First-principles data

r2SCAN+rVV10 predicts that Pd20Te7(10-11) on a ScAl3(111) substrate has a work of separation of 3.26 J/m², a shortest distance across of 2.39 Å and a contact potential of 0.46 eV.
r2SCAN+rVV10 with HSE06 band edges gives the TaB2(0001)/Ca2Ga2O5(110) contact (remark: this method failed a lab check: a barrier's change between two metals on one substrate) an electron barrier of 1.07 eV and a hole barrier of 2.93 eV.
DFT-r2SCAN predicts that LaYGa2O6 in I41/a, #88 has a formation energy of -2.98 eV per atom.
DFT-r2SCAN predicts that La2Rh3In5 in Cmc21, #36 has a nearest neighbours (La–Rh) of 2.67 Å and a nearest neighbours (Rh–In) of 2.74 Å.
PBEsol+DMFT gives Co2NiAl2 in R3m, #160 a calculated band gap of 0.00 eV.
r2SCAN+rVV10 gives Fm-3m Al(100) on P21/m ZrTe3(001) a work of separation of 0.610 J/m², a shortest distance across of 2.95 Å and a contact potential of -0.684 eV.
DFT-r2SCAN predicts that half-Heusler HfCoBi in F-43m, #216 has a vibrational free energy (50 K) of 28 meV/atom, a vibrational free energy (100 K) of 23 meV/atom, a vibrational free energy (200 K) of 3 meV/atom, a vibrational free energy (298 K) of -29 meV/atom, a vibrational free energy (600 K) of -170 meV/atom and a vibrational free energy (1000 K) of -416 meV/atom.
HISS+SOC predicts that AlZr3 in P-6m2, #187 has a calculated band gap of 0.00 eV. As measured, AlZr3 (Pm-3m) has a band gap of 0 eV (a metal, no gap).